Calculated properties

| Crystal | Space group | System | Theory | Isotropic part of the surface stress tensor (positive for tension) [N/m] |
|---|---|---|---|---|
| Ag2 As1 F5 O1 | Imm2 | (110) surface, outermost layer F, subsurface Ag | r²SCAN | -0.1 |
| intermetallic Co₃Sn₂ | Pnma | (001) surface, outermost layer Sn, subsurface 3 Co | r²SCAN | 0.4 |
| intermetallic YPd | Cmcm | (110) surface, outermost layer Y, subsurface Pd | r²SCAN | 1.5 |
| manganese tungsten oxide Mn₃WO₆ | R3̄ | (011̄2) surface, outermost layer MnO₂, subsurface Mn | r2SCAN+U | -0.8 |
| sodium cobalt oxide Na₃CoO₃ | P1̄ | (100) surface, outermost layer Na, subsurface Co | r2SCAN+U | 0.1 |
| MgCuAs | P4/nmm | (100) surface, ending in MgCuAs over MgCuAs | r²SCAN | 0.5 |
| silver cadmium gallium selenide AgCd₂GaSe₄ | I4̄2m | (001) surface, outermost layer half a plane of Cd, subsurface 2 Se | r2SCAN+rVV10 | 0.3 |
| intermetallic Y₂Sc₃Rh₂ | C2/m | (010) surface, outermost layer Y₂Sc₃Rh₂, subsurface Y₂Sc₃Rh₂ | r²SCAN | 1.6 |
| iridium zinc boride Ir₂ZnB₂ | I4/mmm | (103) surface, outermost layer B, subsurface Ir | r²SCAN | 0.4 |
| palladium rhodium telluride Pd₂RhTe₄ | C2/m | (110) surface, outermost layer Te, subsurface Pd | r²SCAN | 0.9 |
| C12H6KN4O2S | P21/m | (001) surface, ending in H over H and C | r2SCAN+rVV10 | 0.0 |
| Ca2Zn2Bi3 | C2/m | (010) surface, ending in Ca2Zn2Bi3 over Ca2Zn2Bi3 | r2SCAN+rVV10 | 0.5 |
| Sr2Ge3O8 | C2/m | (110) surface, ending in O over O and SrGe | r²SCAN | 2.7 |
| barium strontium bismuth oxide Ba₃SrBiO₆ | R3̄ | (112̄0) surface, outermost layer Ba₂O, subsurface O | r²SCAN | 0.1 |
| ScPd5S | P4/mmm | (001) surface, ending in half a plane of S over 2 Pd | r²SCAN | 1.7 |
| molybdenum palladium nitride Mo₃Pd₂N | P4₁32 | (110) surface, outermost layer 2 Mo, subsurface 2 Pd | r²SCAN | 1.7 |
| ottemannite Sn2S3 | Pnma | (001) surface, ending in S over Sn | r2SCAN+rVV10 | 0.2 |
| Ca1 N1 Sb1 Sr2 | P4/mmm | (001) surface, outermost layer half a plane of Sr₂N, subsurface CaSb | r2SCAN+rVV10 | 0.9 |
| LaAl | Cmcm | (100) surface, ending in La over 2 Al | r²SCAN | 1.6 |
| Cu2HgSnTe4 | I-42m | (001) surface, ending in half a plane of Cu over 2 Te | r2SCAN+rVV10 | 0.1 |
| B2 S4 Sn1 | P2₁/c | (100) surface, outermost layer S, subsurface Sn | r²SCAN | 0.3 |
| P2 S7 U1 | Fddd | (111) surface, outermost layer 2 S, subsurface S | r2SCAN+rVV10 | -0.2 |
| TlYTe2 | R-3m | (0001) surface, ending in half a plane of Tl over Te | r2SCAN+rVV10 | 0.2 |
| lanthanum nickel silicide LaNi₂Si₂ | I4/mmm | (001) surface, outermost layer half a plane of La, subsurface Si | r²SCAN | 1.5 |
| B20 RuGe | P2₁3 | (100) surface, outermost layer Ru, subsurface Ge | r²SCAN | 3.2 |
| SrRuO3 | C2221 | (001) surface, ending in half a plane of SrO over O and Ru | r²SCAN | -1.1 |
| TaH | Cccm | (110) surface, ending in half a plane of TaH2 over Ta | r²SCAN | 2.3 |
| delta-AuSn | - | (101̄1) surface, outermost layer half a plane of Au, subsurface Sn | r²SCAN | 0.6 |
| ZrNb3C4 | R-3m | (01-12) surface, ending in half a plane of ZrNb over 2 C | r²SCAN | 0.5 |
| C14 Laves phase TiFe2 | P63/mmc | (10-10) surface, ending in Ti2Fe over 2 Fe | r²SCAN | 1.5 |
| Cl3 Eu1 O12 | P6₃/m | (101̄0) surface, outermost layer half a plane of O, subsurface half a plane of O and Cl | r²SCAN | 0.4 |
| intermetallic YSc₂ | C2/m | (001) surface, outermost layer Y, subsurface Sc | r²SCAN | 0.5 |